Computed values

- wurtzite AlN [P63mc], at 6 GPa: mBJ mh* (harmonic average over directions) 0.750 mₑ
- Sr2Br3I [P-6m2, hexagonal]: GLLB-SC mh* (harmonic average over directions) 3.222 mₑ
- Ge2SnTiO6 [P4mm, tetragonal]: DFT-PBEsol mh* (harmonic average over directions) 0.738 mₑ
- T2-MgAl2C2: DFT (LDA) mh* (harmonic average over directions) 0.622 mₑ
- copper(I) bromide [P6_3mc, hexagonal]: DFT-PBEsol mh* (harmonic average over directions) 0.426 mₑ, GH 12.77 GPa, aggregate Young's modulus Y (VRH) 35.52 GPa, second-order elastic constant C11 70.15 GPa, second-order elastic constant C12 46.87 GPa; vs measured: CuBr (F-43m): hole mass 1.4 m_e (weighted average)
- rock-salt sodium fluoride [Fm-3m, cubic]: revPBE (remark: doubtful) mh* (harmonic average over directions) 2.775 mₑ
- cesium silver antimony chloride double perovskite, (111) biaxial strain, ε = +3.6%: WC mh* (harmonic average over directions) 0.368 mₑ, E_strain 8.704 meV atom⁻¹, direction-averaged in-plane stress σip (positive for tension) 1.288 GPa
- ZrWO5 [Pm, monoclinic], ε_biax = +2% in the (001) plane, all other strains zero: DFT-r2SCAN mh* (harmonic average over directions) 2.056 mₑ, direction-averaged in-plane stress σip (positive for tension) 6.864 GPa
- zinc-blende ZnS [F-43m]: PBE+D3 mh* (harmonic average over directions) 0.380 mₑ; vs measured: hole mass 0.59 m_e (zincblende, 300 K)
- Ag5PS4Cl2 [Amm2, orthorhombic], (010) biaxial strain, ε = -1.6%: DFT (LDA) mh* (harmonic average over directions) 0.814 mₑ
- PtS2 [P-3m1], sheet, 1 layer: LDA (VWN) (remark: doubtful) mh* (harmonic average over directions) 0.735 mₑ
- iron arsenic sulfide [P2_1/c, monoclinic], (100) biaxial strain, ε = -4.5%: DFT-r2SCAN (remark: doubtful) mh* (harmonic average over directions) 1.637 mₑ
- InGaSSe, 2D sheet: GLLB-SC mh* (harmonic average over directions) 2.945 mₑ
- zinc-blende indium phosphide, under an applied pressure of 6 GPa: WC mh* (harmonic average over directions) 0.157 mₑ; vs measured: InP (F-43m) at ambient pressure: hole mass 0.56 m_e (300 K)
- low cristobalite (silica): DFT-PBE mh* (harmonic average over directions) 1.784 mₑ
- zinc-blende BeS [F-43m], at 3 GPa: DFT-PBEsol mh* (harmonic average over directions) 0.446 mₑ, GH 68.44 GPa, aggregate Young's modulus Y (VRH) 169.7 GPa, second-order elastic constant C11 172.8 GPa, second-order elastic constant C12 76.74 GPa
- ScCuS2 [P3m1, trigonal], uniaxially strained by +1.6% along [0001], zero transverse strain: rev-vdW-DF2 mh* (harmonic average over directions) 0.494 mₑ, E_strain 2.160 meV atom⁻¹, σ_uniaxial (tensile > 0) 2.390 GPa
- antiperovskite Ca3NBi: DFT-PBE mh* (harmonic average over directions) 0.117 mₑ
- MgCd3Zn3O7 [Cm], -0.8% uniaxial strain along [001]: DFT-PBE mh* (harmonic average over directions) 0.273 mₑ, E_strain 0.391 meV atom⁻¹, σ_uniaxial (tensile > 0) -0.995 GPa
- InGaAl2N4 [I-4, tetragonal]: DFT-r2SCAN (remark: doubtful) mh* (harmonic average over directions) 0.552 mₑ
- rock-salt CsF [Fm-3m], at 6 GPa: GLLB-SC mh* (harmonic average over directions) 0.869 mₑ
- In3Ga3B2N8 [Cm]: r2SCAN+rVV10 mh* (harmonic average over directions) 0.344 mₑ
- RbKF2 [P4/mmm, tetragonal]: DFT-PBEsol (remark: doubtful) mh* (harmonic average over directions) 2.323 mₑ
- Sc3InN4 [P-43m, cubic], (111) biaxial strain, ε = -1%: DFT-PBE (remark: doubtful) mh* (harmonic average over directions) 3.637 mₑ
- cubic perovskite CsHgF3, under an applied pressure of 2.5 GPa: DFT-PBE mh* (harmonic average over directions) 0.816 mₑ
- In2Ga6Te3Se5 [P3m1, trigonal], under an applied pressure of 2 GPa: DFT (LDA) (remark: doubtful: the gap is so narrow that the bands may be inverted) mh* (harmonic average over directions) 0.087 mₑ
- tetragonal germanium disulfide [I-42d, tetragonal]: MS2 mh* (harmonic average over directions) 0.712 mₑ
- GeSi9 [R3m, rhombohedral]: DFT-PBE mh* (harmonic average over directions) 0.205 mₑ
- MgCdSe2 [P3m1, trigonal], in the unit cell of MgZnSe2: MS2 mh* (harmonic average over directions) 0.420 mₑ
- CuAu-ordered InGaP2: DFT-PBEsol mh* (harmonic average over directions) 0.160 mₑ, GH 40.39 GPa, aggregate Young's modulus Y (VRH) 102.8 GPa, second-order elastic constant C11 136.3 GPa, second-order elastic constant C12 30.97 GPa
- Ruddlesden-Popper barium orthostannate [I4/mmm, tetragonal], uniaxially strained by +1.6% along [001]: WC (remark: doubtful) mh* (harmonic average over directions) 1.282 mₑ
- Al4P3As [R3m, rhombohedral], uniaxially strained by +1% along [11-20]: DFT-PBEsol mh* (harmonic average over directions) 0.367 mₑ, E_strain 0.741 meV atom⁻¹, σ_uniaxial (tensile > 0) 1.158 GPa